DFT results

At the DFT (r2SCAN) level, Mn4TaV3 (Pmmm) shows a volume of the unit cell (8 atoms) of 108.7 Å³.
At the PET-OMAD-S (machine-learned potential) level, PdSn4 (Ccce) shows a volume of the unit cell of 469.5 Å³ and a number of atoms in the cell of 20.
According to SevenNet-l3i5 (machine-learned potential), As4Cu2Sr3Zn2 (P-3m1) has a volume of the unit cell of 251.6 Å³ and a number of formula units Z of 1.
At the DFT (r2SCAN) level, CoCuAl2 (Fm-3m) shows a volume of the unit cell (Z = 4) of 192.9 Å³.